Calculated properties

amorphous Ca70Ti30 / r²SCAN (remark: a learned potential made the glass; the alloy has partly unmixed; not converged) / Seebeck coefficient at 300 K: 1.5 μV K⁻¹